First-principles data

Tl2NpBr2Cl4 [C2/m] was studied in HSE06, where its theoretical band gap equals 3.27 eV.
La3EuHf4O14 [R-3m] was studied in HSE06, where its theoretical band gap equals 2.94 eV.